Calculated properties

- VFe₂Co (Fm3̄m, #225): PBE M_tot 4.81 μB per formula unit
- TbGeH₂ (Cmcm, #63): r2SCAN (remark: 4f moments left out) magnetic moment per formula unit 0.00 μB
- ScInS₃ (Cmc2₁, #36): HSE06+D3 total magnetic moment 0.00 μB/formula unit
- AlMoF6 (Fm-3m): r2SCAN net magnetic moment 0.00 μB/formula unit
- RePtMo₂S₈ (P6̄m2, #187): rVV10 (remark: another spin order may be lower) net magnetic moment 0.51 μB per formula unit
- LuBi₂O₄Br (P4/mmm, #123): r2SCAN total spin moment per formula unit 0.00 μB
- PCl₉ (C2, #5): r2SCAN+D4 magnetic moment 0.00 μB/formula unit
- TaMoO₄ (P4̄2₁m, #113): r2SCAN+U magnetic moment per formula unit 0.00 μB
- FeCoNi (I4mm): BLYP magnetic moment 4.78 μB per formula unit
- BaEr2NiO5 (Immm): PBEsol (remark: other calculations of this phase find no net moment) net moment per formula unit 7.11 μB
- Cu₂Pt₃S₄ (P2₁/c, #14): r2SCAN+rVV10 net moment 0.00 μB/formula unit
- BaSn₂Bi (P4/mmm, #123): r2SCAN+rVV10 net magnetic moment 0.00 μB/formula unit
- Sm₂HfN₃ (C2/m, #12): r2SCAN (remark: 4f moments left out) net moment per formula unit 0.00 μB
- Zr₂O₃Se (P4/nmm, #129): r2SCAN+rVV10 net magnetic moment 0.00 μB per formula unit
- ZnFeF4 (Cmmm): r2SCAN+U net moment per formula unit 0.00 μB
- Zr₂Cu₂Pb (P4/mbm, #127): r2SCAN magnetic moment per formula unit 0.00 μB
- MnPd (C2/m, #12): SCAN net magnetic moment 0.00 μB/formula unit
- BiAu₃I₆ (C2/m, #12): r2SCAN+rVV10 total magnetic moment per formula unit 0.00 μB
- Na₁₁Pt₂Au₇ (Cm, #8): r2SCAN net moment 0.00 μB/formula unit
- Li₃Ce₂MnSe₆ (C2/m, #12): r2SCAN magnetic moment 6.0 μB/formula unit
- Mn₆Fe₂W₃O₁₈ (P1, #1): r2SCAN+U M_tot 20.00 μB per formula unit
- Ti4SnSb (I4mm): r2SCAN magnetic moment 0.00 μB/formula unit
- CuZn₂₃Mo₇TcN₃₂ (Cm, #8): r2SCANh net moment 0.00 μB/formula unit
- Hf₆MnAs₂ (P6̄2m, #189): PBEsol (remark: other calculations of this phase find no net moment) net moment per formula unit 1.20 μB
- Ca4Bi2O (I4/mmm): r2SCAN total magnetic moment 0.00 μB per formula unit
- Mn₂TiS₄ (Imma, #74): r2SCAN net moment per formula unit 0.00 μB
- S₈O (Pca2₁, #29): rev-vdW-DF2 magnetic moment per formula unit 0.00 μB
- NpN (P6₃/mmc, #194): r2SCAN+SOC (remark: another spin order may be lower) total magnetic moment 3.40 μB per formula unit
- Rh₁₀NiPt (I4/mmm, #139): HSE06 (remark: another spin order may be lower) magnetic moment 3.89 μB per formula unit
- half-Heusler IrMnSb: PBE magnetic moment per formula unit 3.01 μB
- Ni₂Te₄I (C2, #5): r2SCAN+rVV10 (remark: the magnetic order is undecided) magnetic moment per formula unit 0.96 μB
- NiRu₃Co₂ (Amm2, #38): r2SCAN (remark: another spin order may be lower) magnetic moment per formula unit 3.88 μB